Computed values

orthorhombic Ni-Yb compound NiYb (010) surface (space group Pnma, no. 62), d_slab = 9.7 Å
functional: DFT-LDA
remark: doubtful: it includes the strain energy of another functional's geometry
surface energy: 1.37 J/m2

monoclinic cobalt tin arsenide (Co2SnAs) (space group P2_1/c, no. 14), (100) facet
functional: r2SCAN+rVV10
surface energy: 1.57 J/m2

tetragonal SrErCuFeO5 (001) surface (space group P4mm, no. 99)
functional: r2SCAN+U
remark: may be polar
surface energy: 1.36 J/m2

tetragonal yttrium platinum telluride (Y5PtTe4) (space group I4/mmm, no. 139), (110) facet, d_slab = 8.9 Å
functional: DFT (r2SCAN)
surface energy: 0.54 J/m2

monoclinic CsCOF3 (011) surface (space group P2_1/c, no. 14)
functional: r2SCAN+rVV10
surface energy: 0.23 J/m2

Y5Tl3 (space group P63/mcm), (10-11) surface, ending in Y over YTl
functional: DFT (r2SCAN)
surface energy: 1.12 J/m2

NdCo2Ga5 (space group Immm), (121) surface, no spin
functional: DFT (r2SCAN)
surface energy: 1.35 J/m2

tetragonal TiW2MnFe5Al3 (106) surface (space group I-4m2, no. 119), non-spin-polarized
functional: DFT (r2SCAN)
remark: may be polar
surface energy: 3.70 J/m2